First-principles data

compound	space group	theory	result
triclinic Ga3V8Mo4S24	P1	r²SCAN	per-atom electron population of the occupied Ga(4s) states 1.0; barycentre of the filled part of the Ga 4s band referenced to the valence band edge Ev -8.38 eV; per-atom electron population of the occupied Ga(4p) states 1.7; per-atom electron population of the occupied V(3d) states 3.8; barycentre of the filled part of the V 3d band referenced to the valence band edge Ev -2.21 eV; per-atom electron population of the occupied Mo(4d) states 5.1
orthorhombic Eu2PdZn	Pmc2_1	r²SCAN	per-atom electron population of the occupied Zn(3d) states 9.9; EF-referenced center of mass of the occupied Zn 3d partial DOS -7.43 eV
rhombohedral Hf2NbMn9	R-3m	r²SCAN	per-atom electron population of the occupied Hf(5d) states 3.3; EF-referenced center of mass of the occupied Hf 5d partial DOS -2.02 eV; per-atom electron population of the occupied Nb(4d) states 4.4; EF-referenced center of mass of the occupied Nb 4d partial DOS -1.76 eV; per-atom electron population of the occupied Mn(3d) states 5.7; EF-referenced center of mass of the occupied Mn 3d partial DOS -2.94 eV
LaNbSi	P4/nmm	r²SCAN	per-atom electron population of the occupied La(5d) states 2.2; EF-referenced center of mass of the occupied La 5d partial DOS -1.70 eV; per-atom electron population of the occupied La(4f) states 0.1; EF-referenced center of mass of the occupied La 4f partial DOS -1.24 eV; per-atom electron population of the occupied Nb(4d) states 4.2; EF-referenced center of mass of the occupied Nb 4d partial DOS -1.78 eV
Lu3As2Se	P-3m1	r²SCAN	per-atom electron population of the occupied Lu(5d) states 2.1; per-atom electron population of the occupied Lu(4f) states 14; EF-referenced center of mass of the occupied Lu 4f partial DOS -6.03 eV; per-atom electron population of the occupied As(4s) states 1.4; EF-referenced center of mass of the occupied As 4s partial DOS -11.74 eV; per-atom electron population of the occupied As(4p) states 3.9
rhombohedral La2Cu5Zn12	R-3m	r²SCAN	per-atom electron population of the occupied La(5d) states 3.2; EF-referenced center of mass of the occupied La 5d partial DOS -2.04 eV; per-atom electron population of the occupied La(4f) states 0.2; EF-referenced center of mass of the occupied La 4f partial DOS -1.80 eV; per-atom electron population of the occupied Cu(3d) states 9.8; EF-referenced center of mass of the occupied Cu 3d partial DOS -3.15 eV
Ti(H2PO4)(PO4)	P21/c	r²SCAN+rVV10	per-atom electron population of the occupied Ti(3d) states 1.9; barycentre of the filled part of the Ti 3d band referenced to the valence band edge Ev -3.95 eV; per-atom electron population of the occupied H(1s) states 0.3; barycentre of the filled part of the H 1s band referenced to the valence band edge Ev -7.94 eV; per-atom electron population of the occupied P(3p) states 1.1; barycentre of the filled part of the P 3p band referenced to the valence band edge Ev -5.45 eV
monoclinic Rb4Sb2S5	Cm	r²SCAN+rVV10	per-atom electron population of the occupied Rb(4p) states 6.0; barycentre of the filled part of the Rb 4p band referenced to the valence band edge Ev -10.47 eV; per-atom electron population of the occupied Sb(5s) states 1.7; barycentre of the filled part of the Sb 5s band referenced to the valence band edge Ev -8.49 eV; per-atom electron population of the occupied Sb(5p) states 2.6; per-atom electron population of the occupied S(3p) states 4.9
orthorhombic Gd2(CN2)NCl	Cmmm	r²SCAN	per-atom electron population of the occupied N(2p) states 3.9; barycentre of the filled part of the N 2p band referenced to the valence band edge Ev -3.44 eV; per-atom electron population of the occupied Cl(3p) states 5.5; barycentre of the filled part of the Cl 3p band referenced to the valence band edge Ev -4.01 eV
rhombohedral BiMgFe2O6	R3	r²SCAN+U	per-atom electron population of the occupied O(2p) states 5.1; EF-referenced center of mass of the occupied O 2p partial DOS -3.44 eV
Ca2PN3	Cmce	r²SCAN	per-atom electron population of the occupied P(3p) states 1.3; barycentre of the filled part of the P 3p band referenced to the valence band edge Ev -6.04 eV; per-atom electron population of the occupied N(2p) states 4.6; barycentre of the filled part of the N 2p band referenced to the valence band edge Ev -2.64 eV
tetragonal Ta4BP	P4/mcc	r²SCAN	per-atom electron population of the occupied Ta(5d) states 4.0; EF-referenced center of mass of the occupied Ta 5d partial DOS -2.91 eV; per-atom electron population of the occupied B(2p) states 2.6; EF-referenced center of mass of the occupied B 2p partial DOS -3.89 eV; per-atom electron population of the occupied P(3p) states 3.4; EF-referenced center of mass of the occupied P 3p partial DOS -5.84 eV
orthorhombic Rh6Zn5B	Immm	r²SCAN	per-atom electron population of the occupied Rh(4d) states 8.6; EF-referenced center of mass of the occupied Rh 4d partial DOS -2.25 eV; per-atom electron population of the occupied Zn(3d) states 10; EF-referenced center of mass of the occupied Zn 3d partial DOS -6.93 eV; per-atom electron population of the occupied B(2p) states 2.4; EF-referenced center of mass of the occupied B 2p partial DOS -3.86 eV
tetragonal Ru3AlSi2	P4/mmm	r²SCAN	per-atom electron population of the occupied Ru(4d) states 7.6; EF-referenced center of mass of the occupied Ru 4d partial DOS -2.78 eV; per-atom electron population of the occupied Al(3p) states 2.0; EF-referenced center of mass of the occupied Al 3p partial DOS -4.22 eV; per-atom electron population of the occupied Si(3p) states 2.5; EF-referenced center of mass of the occupied Si 3p partial DOS -4.91 eV
orthorhombic CuMnRhSe4	Imma	r²SCAN	per-atom electron population of the occupied Se(4p) states 4.5; EF-referenced center of mass of the occupied Se 4p partial DOS -3.57 eV
triclinic BaCoP2O7	P-1	r²SCAN+U	per-atom electron population of the occupied Ba(5p) states 6.0; barycentre of the filled part of the Ba 5p band referenced to the valence band edge Ev -10.52 eV; per-atom electron population of the occupied Co(3d) states 7.2; barycentre of the filled part of the Co 3d band referenced to the valence band edge Ev -2.29 eV; per-atom electron population of the occupied P(3p) states 1.1; barycentre of the filled part of the P 3p band referenced to the valence band edge Ev -5.64 eV
triclinic C7H7Cl2CuNO	P-1	r²SCAN+rVV10	per-atom electron population of the occupied N(2p) states 3.6; barycentre of the filled part of the N 2p band referenced to the valence band edge Ev -5.18 eV; per-atom electron population of the occupied H(1s) states 0.7; barycentre of the filled part of the H 1s band referenced to the valence band edge Ev -5.75 eV; per-atom electron population of the occupied Cu(3d) states 9.3; barycentre of the filled part of the Cu 3d band referenced to the valence band edge Ev -2.08 eV
monoclinic Rb4Ba2SnP4	Cc	r²SCAN+rVV10	per-atom electron population of the occupied Rb(4p) states 6.0; barycentre of the filled part of the Rb 4p band referenced to the valence band edge Ev -11.77 eV; per-atom electron population of the occupied Ba(5p) states 6.0; barycentre of the filled part of the Ba 5p band referenced to the valence band edge Ev -13.23 eV; per-atom electron population of the occupied Sn(5s) states 1.3; barycentre of the filled part of the Sn 5s band referenced to the valence band edge Ev -7.57 eV
tetragonal Ca2Cu7Ga	P-4m2	r²SCAN	per-atom electron population of the occupied Cu(3d) states 9.8; EF-referenced center of mass of the occupied Cu 3d partial DOS -3.06 eV; per-atom electron population of the occupied Ga(4s) states 1.5; EF-referenced center of mass of the occupied Ga 4s partial DOS -6.31 eV; per-atom electron population of the occupied Ga(4p) states 2.8; EF-referenced center of mass of the occupied Ga 4p partial DOS -3.00 eV
rhombohedral Ti4Ge(PO4)6	R3	r²SCAN+U	per-atom electron population of the occupied P(3p) states 1.0; barycentre of the filled part of the P 3p band referenced to the valence band edge Ev -5.17 eV; per-atom electron population of the occupied O(2p) states 5.0; barycentre of the filled part of the O 2p band referenced to the valence band edge Ev -2.92 eV
tetragonal VPd5Zn4	P4/mmm	r²SCAN	per-atom electron population of the occupied V(3d) states 3.8; EF-referenced center of mass of the occupied V 3d partial DOS -1.62 eV; per-atom electron population of the occupied Pd(4d) states 9.5; EF-referenced center of mass of the occupied Pd 4d partial DOS -3.40 eV; per-atom electron population of the occupied Zn(3d) states 10; EF-referenced center of mass of the occupied Zn 3d partial DOS -7.50 eV
orthorhombic Rb2BrClF8	Immm	r²SCAN	per-atom electron population of the occupied Rb(4p) states 6.0; barycentre of the filled part of the Rb 4p band referenced to the valence band edge Ev -8.21 eV; per-atom electron population of the occupied Br(4p) states 3.3; barycentre of the filled part of the Br 4p band referenced to the valence band edge Ev -3.93 eV; per-atom electron population of the occupied Cl(3p) states 3.5; barycentre of the filled part of the Cl 3p band referenced to the valence band edge Ev -4.92 eV
monoclinic La4AsNSe2	P2/m	r²SCAN+rVV10	per-atom electron population of the occupied As(4p) states 3.6; EF-referenced center of mass of the occupied As 4p partial DOS -2.52 eV; per-atom electron population of the occupied N(2p) states 4.0; EF-referenced center of mass of the occupied N 2p partial DOS -2.61 eV; per-atom electron population of the occupied Se(4p) states 4.5; EF-referenced center of mass of the occupied Se 4p partial DOS -3.88 eV
tetragonal Zr2Ru5GaSi2	P4/mbm	r²SCAN	per-atom electron population of the occupied Ga(4p) states 2.2; EF-referenced center of mass of the occupied Ga 4p partial DOS -3.15 eV; per-atom electron population of the occupied Si(3p) states 2.6; EF-referenced center of mass of the occupied Si 3p partial DOS -4.52 eV